Compound, Space group, Method, Result
Zr-Pd-Cu compound Zr₃Pd₂Cu, #123, DFT-r2SCAN, unscreened free-carrier plasma energy ħω_p 4.79 eV; smallest eigenvalue of the unscreened plasma frequency tensor 4.72 eV; lowest plasmon frequency 12.24 eV; plasmonic FOM (−Re ε/Im ε) at 633 nm 0.91; absorptance averaged over the solar spectrum in the opaque limit 35 %; T_lum (film thickness 10 nm) 45 %
Au-Zn compound Au₈Zn, #71, DFT-r2SCAN, unscreened free-carrier plasma energy ħω_p 7.71 eV; smallest eigenvalue of the unscreened plasma frequency tensor 7.60 eV; plasmonic FOM (−Re ε/Im ε) at 633 nm 4.1; absorptance averaged over the solar spectrum in the opaque limit 20 %; T_lum (film thickness 10 nm) 58 %; spectral extent of optical hyperbolicity 0.00 eV
Rh-Ir-Al compound Rh₃IrAl₄, #47, DFT-r2SCAN, unscreened free-carrier plasma energy ħω_p 4.63 eV; smallest eigenvalue of the unscreened plasma frequency tensor 4.49 eV; lowest plasmon frequency 20.10 eV; absorptance averaged over the solar spectrum in the opaque limit 48 %; T_lum (film thickness 10 nm) 33 %; spectral extent of optical hyperbolicity 0.00 eV
MnFe₃B₄ (manganese iron boride), #25, DFT-r2SCAN, unscreened free-carrier plasma energy ħω_p 4.61 eV; smallest eigenvalue of the unscreened plasma frequency tensor 3.94 eV; lowest plasmon frequency 10.40 eV; absorptance averaged over the solar spectrum in the opaque limit 43 %; T_lum (film thickness 10 nm) 24 %; spectral extent of optical hyperbolicity 0.00 eV
PdAuSe₄ (palladium gold selenide), #10, DFT-r2SCAN, unscreened free-carrier plasma energy ħω_p 3.41 eV; smallest eigenvalue of the unscreened plasma frequency tensor 2.56 eV; absorptance averaged over the solar spectrum in the opaque limit 51 %; T_lum (film thickness 10 nm) 31 %; mean interband ε″ (800–2500 nm) 19
LaScRuGe2, I-4m2, DFT-r2SCAN, unscreened free-carrier plasma energy ħω_p 3.27 eV; smallest eigenvalue of the unscreened plasma frequency tensor 2.48 eV; lowest plasmon frequency 15.33 eV; absorptance averaged over the solar spectrum in the opaque limit 50 %; T_lum (film thickness 10 nm) 24 %; spectral extent of optical hyperbolicity 0.00 eV
Y3Ir9Sn3Si2, P-62m, DFT-r2SCAN, unscreened free-carrier plasma energy ħω_p 3.18 eV; smallest eigenvalue of the unscreened plasma frequency tensor 1.93 eV; lowest plasmon frequency 18.81 eV; absorptance averaged over the solar spectrum in the opaque limit 43 %; T_lum (film thickness 10 nm) 27 %; spectral extent of optical hyperbolicity 0.00 eV
La-Mg-Ni-Sn compound LaMgNiSn₂, #129, DFT-r2SCAN, unscreened free-carrier plasma energy ħω_p 3.55 eV; smallest eigenvalue of the unscreened plasma frequency tensor 1.84 eV; lowest plasmon frequency 13.11 eV; absorptance averaged over the solar spectrum in the opaque limit 47 %; T_lum (film thickness 10 nm) 26 %; spectral extent of optical hyperbolicity 0.00 eV
Mg4Ni2GaAl, P-6m2, DFT-r2SCAN, unscreened free-carrier plasma energy ħω_p 5.35 eV; smallest eigenvalue of the unscreened plasma frequency tensor 2.81 eV; lowest plasmon frequency 13.89 eV; plasmonic FOM (−Re ε/Im ε) at 633 nm 0.18; absorptance averaged over the solar spectrum in the opaque limit 38 %; T_lum (film thickness 10 nm) 24 %
Ti-Nb-Mo compound TiNb₆Mo₂, #12, DFT-r2SCAN, unscreened free-carrier plasma energy ħω_p 5.61 eV; smallest eigenvalue of the unscreened plasma frequency tensor 4.83 eV; lowest plasmon frequency 10.81 eV; plasmonic FOM (−Re ε/Im ε) at 633 nm 0.17; absorptance averaged over the solar spectrum in the opaque limit 32 %; T_lum (film thickness 10 nm) 18 %
Ba-Zn-Al compound Ba₂ZnAl₂, #71, DFT-r2SCAN, unscreened free-carrier plasma energy ħω_p 3.06 eV; smallest eigenvalue of the unscreened plasma frequency tensor 1.11 eV; lowest plasmon frequency 9.46 eV; absorptance averaged over the solar spectrum in the opaque limit 51 %; T_lum (film thickness 10 nm) 36 %; spectral extent of optical hyperbolicity 0.23 eV
Mg₄RuIrSi₂ (magnesium ruthenium iridium silicide), #187, DFT-r2SCAN, unscreened free-carrier plasma energy ħω_p 5.31 eV; smallest eigenvalue of the unscreened plasma frequency tensor 1.90 eV; lowest plasmon frequency 16.99 eV; absorptance averaged over the solar spectrum in the opaque limit 48 %; spectral extent of optical hyperbolicity 0.14 eV
Sr-La-Pt compound SrLa₂Pt, #166, DFT-r2SCAN, unscreened free-carrier plasma energy ħω_p 2.45 eV; smallest eigenvalue of the unscreened plasma frequency tensor 2.39 eV; lowest plasmon frequency 10.21 eV; plasmonic FOM (−Re ε/Im ε) at 633 nm 0.65; absorptance averaged over the solar spectrum in the opaque limit 40 %; T_lum (film thickness 10 nm) 45 %
Rh-Zn compound RhZn₂, #63, DFT-r2SCAN, unscreened free-carrier plasma energy ħω_p 5.20 eV; smallest eigenvalue of the unscreened plasma frequency tensor 4.18 eV; lowest plasmon frequency 14.97 eV; plasmonic FOM (−Re ε/Im ε) at 633 nm 0.19; absorptance averaged over the solar spectrum in the opaque limit 42 %; T_lum (film thickness 10 nm) 27 %
Mg-Al-Sn compound Mg₆AlSn, #123, DFT-r2SCAN, unscreened free-carrier plasma energy ħω_p 7.05 eV; smallest eigenvalue of the unscreened plasma frequency tensor 6.89 eV; lowest plasmon frequency 12.29 eV; plasmonic FOM (−Re ε/Im ε) at 633 nm 0.78; absorptance averaged over the solar spectrum in the opaque limit 22 %; T_lum (film thickness 10 nm) 13 %
Ag-Zn-Ga compound AgZnGa₅, #15, DFT-r2SCAN, unscreened free-carrier plasma energy ħω_p 6.12 eV; smallest eigenvalue of the unscreened plasma frequency tensor 5.95 eV; lowest plasmon frequency 13.07 eV; plasmonic FOM (−Re ε/Im ε) at 633 nm 1.3; absorptance averaged over the solar spectrum in the opaque limit 16 %; T_lum (film thickness 10 nm) 10 %
Ca-Mg-Ag compound Ca₆MgAg₅, #10, DFT-r2SCAN, unscreened free-carrier plasma energy ħω_p 5.37 eV; smallest eigenvalue of the unscreened plasma frequency tensor 5.05 eV; lowest plasmon frequency 10.01 eV; plasmonic FOM (−Re ε/Im ε) at 633 nm 1.1; absorptance averaged over the solar spectrum in the opaque limit 29 %; T_lum (film thickness 10 nm) 52 %
CaGaN (calcium gallium nitride), #129, DFT-r2SCAN, unscreened free-carrier plasma energy ħω_p 4.22 eV; smallest eigenvalue of the unscreened plasma frequency tensor 1.92 eV; lowest plasmon frequency 12.58 eV; interband absorption onset energy 0.52 eV; absorptance averaged over the solar spectrum in the opaque limit 53 %; T_lum (film thickness 10 nm) 61 %
Y₄BiPTe₂, #10, r²SCAN+rVV10, unscreened free-carrier plasma energy ħω_p 3.43 eV; smallest eigenvalue of the unscreened plasma frequency tensor 3.00 eV; lowest plasmon frequency 15.71 eV; absorptance averaged over the solar spectrum in the opaque limit 63 %; T_lum (film thickness 10 nm) 50 %; spectral extent of optical hyperbolicity 0.00 eV
LaOs₄B₄ (lanthanum osmium boride), #86, DFT-r2SCAN, unscreened free-carrier plasma energy ħω_p 2.11 eV; smallest eigenvalue of the unscreened plasma frequency tensor 1.96 eV; lowest plasmon frequency 17.68 eV; absorptance averaged over the solar spectrum in the opaque limit 52 %; T_lum (film thickness 10 nm) 21 %; spectral extent of optical hyperbolicity 0.00 eV
Sc-Co-Rh compound Sc₂CoRh, #123, DFT-r2SCAN, unscreened free-carrier plasma energy ħω_p 4.20 eV; smallest eigenvalue of the unscreened plasma frequency tensor 4.00 eV; lowest plasmon frequency 12.59 eV; absorptance averaged over the solar spectrum in the opaque limit 46 %; T_lum (film thickness 10 nm) 34 %; spectral extent of optical hyperbolicity 0.00 eV
La₄YC₁₀ (lanthanum yttrium carbide), #69, DFT-r2SCAN, unscreened free-carrier plasma energy ħω_p 5.56 eV; smallest eigenvalue of the unscreened plasma frequency tensor 4.81 eV; lowest plasmon frequency 2.81 eV; energy width of the transparent range above the plasmon 0.16 eV; plasmonic FOM (−Re ε/Im ε) at 633 nm 5.8; absorptance averaged over the solar spectrum in the opaque limit 25 %
Y₂Ni₂Ga₇Ge (yttrium nickel gallium germanide), #107, DFT-r2SCAN, unscreened free-carrier plasma energy ħω_p 4.51 eV; smallest eigenvalue of the unscreened plasma frequency tensor 2.19 eV; lowest plasmon frequency 14.83 eV; absorptance averaged over the solar spectrum in the opaque limit 37 %; T_lum (film thickness 10 nm) 16 %; spectral extent of optical hyperbolicity 0.00 eV
YMgSi₂ (yttrium magnesium silicide), #62, DFT-r2SCAN, unscreened free-carrier plasma energy ħω_p 3.03 eV; smallest eigenvalue of the unscreened plasma frequency tensor 1.94 eV; lowest plasmon frequency 15.15 eV; absorptance averaged over the solar spectrum in the opaque limit 46 %; T_lum (film thickness 10 nm) 24 %; spectral extent of optical hyperbolicity 0.00 eV